Co₄MoNb (F4̄3m) by SevenNet-0 (machine-learned potential) -> cell volume 299.5 Å³, number of atoms in the cell 24, volume per atom 12.48 Å³
Sc₃CO₂ (I4/mmm) by r2SCAN -> cell volume (12 atoms) 139.1 Å³
L10 PtNi (P4/mmm) by SCAN (remark: doubtful) -> cell volume 25.69 Å³, number of atoms in the cell 2, volume per atom 12.85 Å³
CsCl-type AlRu by PBE -> cell volume (Z = 1) 27.08 Å³, volume per atom 13.54 Å³